Simulation summary

compound  symmetry  system  functional  remark  result
ScMn<sub>2</sub>Al<sub>4</sub>  I4/mmm, no. 139  on the lattice of ScMn2Ga4  DFT-PBEsol  -  K<sub>0</sub> 128 GPa
Co<sub>3</sub>Rh<sub>2</sub>  Immm, no. 71  -  DFT-r2SCAN  -  formation enthalpy 0.0 eV atom⁻¹
a-Al<sub>23.3</sub>Sc<sub>13.4</sub>Hf<sub>2.8</sub>O<sub>60.6</sub>  -  -  r2SCAN+rVV10  a learned potential made the glass; this method failed its lab check; its conductivities tend to be low  k<sub>AF</sub> (T = 600 K) 1.54 W/m·K
alpha-Si3N4  P31c  Ca on Si's site, site 6c at 0.08 0.51 0  DD-RSH-CAM  further charges may be stable  (-/2-) thermodynamic transition level above the valence band edge 3.62 eV; (-/2-) thermodynamic transition level below the conduction band edge 3.68 eV
Mg<sub>3</sub>Al<sub>2</sub>GeO<sub>8</sub>  Cm, no. 8  neutral Al-on-Mg antisite defect (site 3 of 3), 28-atom cell, from the pure elements  DFT (LDA)  doubtful: it includes the strain energy of another functional's geometry  formation energy E<sub>f</sub> 0.6 eV
Rb<sub>3</sub>AcU<sub>2</sub>Se<sub>6</sub>  C2/m, no. 12  -  r2SCAN+rVV10  -  crystal binding energy relative to isolated atoms 4.65 eV atom⁻¹; density ρ 5.90 g/cm³; E<sub>form</sub> (SOC) -1.742 eV atom⁻¹
HfAgAuZn  F-43m, no. 216  -  DFT-r2SCAN  -  interband imaginary permittivity ε″ at 3 eV 11; interband imaginary permittivity ε″ at 5 eV 11
MgIn<sub>2</sub>Te<sub>2</sub>Se<sub>2</sub>  C2, no. 5  -  r2SCAN+rVV10  -  formation enthalpy -0.7 eV atom⁻¹
KMnBr2F  P4/mmm  -  r2SCAN+U+rVV10  -  average electron effective mass 0.38 m0
CaRh<sub>2</sub>As<sub>2</sub>  I4/mmm, no. 139  -  DFT-r2SCAN  -  volume 18 Å^3/atom
SbSiSe<sub>3</sub>  R-3, no. 148  (0001) facet, 3 Se termination above Si, from the bulk band edges  DFT-HSE06  -  surface ionization potential 5.2 eV
Li<sub>2</sub>NiTiO<sub>4</sub>  P2/m, no. 10  -  r2SCAN+U with the gap of HSE06, with independent particles  -  365 nm k value of the film 0.01; index of refraction of the film at 365 nm 2.33
AgBF4  Pnma  -  r2SCAN shifted to the HSE06 gap  -  threshold energy for direct absorption of 1 per micrometer 6.44 eV; theoretical blueshift of the absorption onset from the bandgap 1.09 eV; threshold energy for direct absorption of 10 per micrometer 9.02 eV; α<sub>dir</sub>(589 nm) 0.00 per μm; η<sub>max</sub> of an ideal 0.5 μm thick solar cell (direct transitions only) 0.0 %
Nb2NiGe  P21/m  -  DFT-r2SCAN  -  avg. Bader charge (Nb) 1.06 e; avg. Bader charge (Ni) -1.06 e; avg. Bader charge (Ge) -1.06 e
a-Al<sub>21.5</sub>Zr<sub>11.4</sub>Si<sub>6.3</sub>O<sub>47.5</sub>N<sub>13.4</sub>  -  -  r2SCAN with HSE06's shift  a learned potential made the glass  theoretical optical gap E<sub>opt</sub> from Tauc extrapolation 4.346 eV; RI at 633 nm 1.953
IrF3  R-3c  V on Ir's site  r2SCAN with HSE06 band edges  further charges may be stable  zero-phonon line for hole capture in charge state -1 2.47 eV; E<sub>rel</sub> (h⁺ capture at q = -1) 0.14 eV; luminescence peak if a centre of charge -1 captures a hole radiatively 2.33 eV; FWHM at 300 K of the luminescence from hole capture by a centre of charge -1 0.20 eV
BaPbSe<sub>2</sub>  Pmm2, no. 25  -  r2SCAN+rVV10  -  average electron effective mass 0.28 m0
MoO<sub>2</sub>(10-1) (P2<sub>1</sub>/c)/CdSe(110) (F-43m)  -  -  r2SCAN+rVV10 with HSE06 band edges  this method failed a lab check: a barrier's change between two metals on one substrate  barrier height Φ<sub>Bn</sub> 0.144 eV; barrier height Φ<sub>Bp</sub> 1.25 eV
LaHfNO2  Pmma  at 5 GPa  DFT-PBEsol  -  average electron effective mass 0.50 m0
ScMgIr<sub>2</sub>  P4/mmm, no. 123  -  DFT-r2SCAN  -  Sc 3d partial density of states at the Fermi level per eV per Sc atom 0.25; Ir 5d partial density of states at the Fermi level per eV per Ir atom 0.29
Mg2In  P-62m  -  DFT-PBEsol  -  lowest zone-centre optic mode frequency (negative when imaginary) 47.83 cm⁻¹
Y2VPO8  I-4m2  Ge substituting for P, 1 in 4  r2SCAN+D3(BJ)  -  substitution energy 5.6 eV
kesterite-type Cu<sub>2</sub>ZnGeTe<sub>4</sub>  -  (102) facet  r2SCAN+rVV10  -  surface energy γ 0.6 J m-2
C<sub>12</sub>H<sub>14</sub>BrNO<sub>2</sub>  P2<sub>1</sub>, no. 4  -  r2SCAN+rVV10  -  E_above_hull 269 meV atom⁻¹; crystal binding energy relative to isolated atoms 4.70 eV atom⁻¹; density ρ 1.68 g/cm³
Rb2CeAcTe4  P2/m  -  r2SCAN+rVV10  -  number of electrons in occupied 4p states per Rb atom 6.0; occupied Rb 4p band centre relative to the VBM -11.41 eV; number of electrons in occupied 5d states per Ce atom 1.7; number of electrons in occupied 4f states per Ce atom 1.2; occupied Ce 4f band centre relative to the VBM -0.14 eV; number of electrons in occupied 6d states per Ac atom 1.8
amorphous germanium-antimony-tellurium-sulfur (16 at.% Ge, 19 at.% Sb, 22 at.% Te and 43 at.% S)  -  -  r2SCAN+rVV10  a learned potential made the glass  harmonic specific heat at 500 K 0.316 J/g·K; harmonic specific heat at 600 K 0.319 J/g·K
Ti4Mn3Rh  Pmmm  -  r2SCAN + spin-orbit coupling  -  rhodium orbital moment m<sub>orb</sub> for S ∥ a 0.010 μB; Rh orbital moment for magnetization along the b axis 0.010 μB
ZrPd<sub>6</sub>Ag  P4/mmm, no. 123  -  DFT-r2SCAN  -  nearest-neighbour Pd–Pd distance 2.80 Å; NN Zr–Pd separation 2.80 Å; NN Pd–Ag separation 2.82 Å
MgHgS<sub>2</sub>  R3m, no. 160  -  DFT-r2SCAN  -  V<sub>zz</sub> at the Mg nucleus 0.194 ×10²¹ V/m²; magnesium electric field gradient (EFG) asymmetry parameter 0.00; Mg quadrupolar coupling constant C<sub>Q</sub> (absolute value) 0.934 MHz; frequency of the uppermost Mg NQR line 0.280 MHz
AlB2-type UB<sub>2</sub>  -  neutral O in an interstitial position, 36-atom cell, U-rich  DFT-PBEsol  -  formation energy E<sub>f</sub> -0.5 eV
Ti<sub>4</sub>Ni<sub>2</sub>O  Fd-3m, no. 227  -  DFT-r2SCAN  -  volume-normalized absorption cross section of a small nanosphere in water (400–700 nm) 10 μm²/μm³; volume-normalized absorption cross section of a small nanosphere in water (700–1350 nm) 4.8 μm²/μm³
MgRh<sub>2</sub>IrO<sub>6</sub>  R3, no. 146  -  r2SCAN shifted to the HSE06 gap  -  refractive index n (λ → ∞) 3.11; high-frequency dielectric constant 9.65; real part of the complex refractive index at 589 nm 2.83; zero-frequency electronic birefringence Δn(0) 0.295; birefringence at a wavelength of 589 nm 0.548; threshold energy for direct absorption of 1 per micrometer 1.81 eV